Simulation summary

BaAg2F8 (I422) / optB88-vdW / unit-cell volume 388.4 Å³ / number of formula units Z 2 / volume per atom 17.66 Å³
shandite Ni$_{3}$Sn$_{2}$S$_{2}$ / r²SCAN / unit-cell volume (hexagonal axes, Z = 3) 343.6 Å³
tetragonal CuAl$_{6}$ (I4/mmm) / r²SCAN / unit-cell volume 211.5 Å³ / number of formula units Z 2 / volume per atom 15.11 Å³
orthorhombic Y$_{2}$AuZn$_{5}$ (Cmcm) / r²SCAN / unit-cell volume (Z = 4) 601.0 Å³
CaCuP (P63/mmc) / rMS-RPBEl / unit-cell volume 113.8 Å³ / number of formula units Z 2
hexagonal TaTe$_{2}$ (tantalum ditelluride) (P6$_{3}$mc) / PBE+D3(BJ) / unit-cell volume 304.1 Å³ / number of formula units Z 4
La3NOS2 (C2/m) / GGA-PBEsol / unit-cell volume 623.6 Å³ / number of atoms in the cell 28
BaSrC4 (P-1) / PET-OMat-S (machine-learned potential) / unit-cell volume 259.7 Å³ / number of atoms in the cell 12
hexagonal Y$_{3}$ScB$_{8}$ (P6/mmm) / r²SCAN / unit-cell volume 139.9 Å³ / number of atoms in the cell 12
orthorhombic AgCrSnSe$_{2}$S$_{2}$ (Imm2) / r²SCAN / unit-cell volume 623.0 Å³ / number of formula units Z 4 / volume per atom 22.25 Å³
rhombohedral In$_{2}$GaAl$_{2}$Sb$_{5}$ (R3m) / GGA-PBE / unit-cell volume (hexagonal axes, 30 atoms) 978.9 Å³
Ba3Ti2O7 (Fmm2) / rigid-ion Morse (force field) (remark: doubtful) / unit-cell volume 685.5 Å³ / number of atoms in the cell 48